When Cd₅S₂SeTe₂ in R3̄m, #166 is calculated with GGA-PBEsol, the cell volume V (hexagonal axes) is 694.3 Å³, the number of formula units Z is 3 and the volume per atom is 23.14 Å³.
When Ta₂Ru₃Co₃ intermetallic in Pmmm, #47 is calculated with GGA-PBE, the unit cell volume is 107.7 Å³ and the number of atoms in the cell is 8.
When Cs₂I₆Sn double perovskite is calculated with PET-MAD-S 1.6 (machine-learned potential), the unit cell volume (Z = 4) is 1618 Å³.
When strontium chromium tin oxide (Sr₂CrSnO₆) in Fm3̄m, #225 is calculated with GGA-PBEsol, the volume of the conventional unit cell (Z = 4) is 486.5 Å³.
We ran HSE on KO₆Se₂Tl₃ in C2/m, #12 and found that its unit cell volume is 500.2 Å³ and its number of formula units Z is 2.
When Au₄In intermetallic in Imma, #74 is calculated with PET-OMat-S (machine-learned potential), the cell volume is 381.3 Å³ and the number of formula units Z is 4.
When MoZrCrRu in P4mm is calculated with WC, the conventional cell volume is 61.05 Å³ and the number of atoms in the cell is 4.
We ran r2SCAN+D4 on lithium copper telluride (Li₄Cu₂Te₃) in P3̄m1, #164 and found that its cell volume V (Z = 1) is 187.7 Å³ and its volume per atom is 20.86 Å³.
We ran r2SCAN+rVV10 on half-Heusler RhScTe and found that its volume of the unit cell (12 atoms) is 245.0 Å³.
When PdAuAgCu intermetallic in P4mm, #99 is calculated with r²SCAN, the unit cell volume is 61.06 Å³ and the number of formula units Z is 1.
When antiperovskite Ca₃GeN is calculated with GGA-PBEsol, the unit-cell volume is 108.3 Å³ and the number of atoms in the cell is 5.
We ran HSE on PtCu₂ intermetallic in P3̄m1, #164 and found that its unit cell volume is 39.74 Å³ and its number of formula units Z is 1.
When BCLi in P6₃/mmc, #194 is calculated with WC, the unit-cell volume is 45.49 Å³, the number of atoms in the cell is 6 and the volume per atom is 7.582 Å³.
We ran PET-OMAD-S (machine-learned potential) on hafnium ruthenium carbide (HfRuC) in P6̄2m, #189 and found that its volume of the conventional unit cell is 109.6 Å³ and its number of atoms in the cell is 9.
We ran SevenNet-l3i5 (machine-learned potential) on barium strontium lead oxide (BaSr₂Pb₃O₉) in P4/mmm, #123 and found that its volume of the conventional unit cell (Z = 1) is 240.9 Å³ and its volume per atom is 16.06 Å³.
We ran GGA-PBEsol on calcium nickel copper silicide (CaNiCuSi) in P6₃mc, #186 and found that its volume of the conventional unit cell is 135.2 Å³, its number of formula units Z is 2 and its volume per atom is 16.89 Å³.
We ran GGA-PBEsol on Ti12HfIn3 in Imm2 and found that its unit cell volume is 562.9 Å³, its number of atoms in the cell is 32 and its volume per atom is 17.59 Å³.
When Rb3TlCe3S8 in R-3m is calculated with r2SCAN+rVV10, the volume of the unit cell (hexagonal axes) is 1351 Å³ and the number of atoms in the cell is 45.
We ran GGA-PBEsol on O₂Te in Fdd2, #43 (remark: doubtful: it relaxed to a cell whose proportions differ from the given one's by over 8%) and found that its cell volume (24 atoms) is 369.7 Å³.
When GeSi₃Ti₄ in P2₁/m, #11 is calculated with r²SCAN, the conventional cell volume is 240.5 Å³ and the number of formula units Z is 2.
We ran r²SCAN on calcium silver sulfide (CaAg₂S₄) in I4₁/a, #88 and found that its cell volume is 595.4 Å³ and its number of formula units Z is 4.
We ran r2SCAN+rVV10 on rubidium telluride (Rb₂Te₂) in P6̄2m, #189 and found that its cell volume is 559.6 Å³ and its number of formula units Z is 3.
When HfTi4C5 in R-3m is calculated with vdW-DF3-opt2, the unit cell volume (hexagonal axes) is 315.5 Å³, the number of formula units Z is 3 and the volume per atom is 10.52 Å³.
When zinc-blende BeS is calculated with OFR2, the cell volume V is 114.7 Å³, the number of atoms in the cell is 8 and the volume per atom is 14.34 Å³.